Calculated properties

compound, space group, functional, result
ReSi2O3(PO4)3, #2, r²SCAN shifted to the HSE06 gap, refractive index n (λ → ∞) 1.70; high-frequency dielectric constant ε∞ 2.87; index of refraction at 589 nm 1.73; long-wavelength Δn 0.050; birefringence at 589 nm 0.052; Abbe number (νd) 27
SrLa2ZrO6, R3, r²SCAN shifted to the HSE06 gap, refractive index n (λ → ∞) 1.96; high-frequency dielectric constant ε∞ 3.85; index of refraction at 589 nm 2.00; long-wavelength Δn 0.041; birefringence at 589 nm 0.043; Abbe number (νd) 39
K3Nb2AsSe11, #9, r²SCAN+rVV10 shifted to the HSE06 gap, refractive index n (λ → ∞) 2.79; high-frequency dielectric constant ε∞ 7.78; index of refraction at 589 nm 3.37; long-wavelength Δn 0.385; birefringence at 589 nm 0.513; direct optical absorption onset E_onset at 1 μm⁻¹ 2.01 eV
Mg2Ta2VO8, #15, r²SCAN+U shifted to the HSE06 gap, refractive index n (λ → ∞) 2.06; high-frequency dielectric constant ε∞ 4.24; index of refraction at 589 nm 2.15; long-wavelength Δn 0.036; birefringence at 589 nm 0.024; direct optical absorption onset E_onset at 1 μm⁻¹ 2.66 eV
NaTlMgF6, #102, r²SCAN shifted to the HSE06 gap, refractive index n (λ → ∞) 1.48; high-frequency dielectric constant ε∞ 2.20; index of refraction at 589 nm 1.50; long-wavelength Δn 0.034; birefringence at 589 nm 0.036; Abbe number (νd) 50
ordered In1.5Al0.5O3, #148, r²SCAN shifted to the HSE06 gap, refractive index n (λ → ∞) 1.92; high-frequency dielectric constant ε∞ 3.71; index of refraction at 589 nm 1.97; long-wavelength Δn 0.015; birefringence at 589 nm 0.016; Abbe number (νd) 30
Ruddlesden-Popper barium orthostannate, #139, r²SCAN shifted to the HSE06 gap, refractive index n (λ → ∞) 1.94; high-frequency dielectric constant ε∞ 3.78; index of refraction at 589 nm 1.98; long-wavelength Δn 0.039; birefringence at 589 nm 0.043; Abbe number (νd) 36
NaRuF6, #148, r²SCAN shifted to the HSE06 gap, refractive index n (λ → ∞) 1.61; high-frequency dielectric constant ε∞ 2.59; index of refraction at 589 nm 1.64; long-wavelength Δn 0.005; birefringence at 589 nm 0.005; Abbe number (νd) 26